Compound & Method & Vertical distance across the interface [Å] \\
\hline
nickel monoaluminide (110) coating on yttrium orthoaluminate (100) & r²SCAN+rVV10 & 1.89 \\
NiAl(110) on C(001) (diamond structure) & r²SCAN+rVV10 & 1.79 \\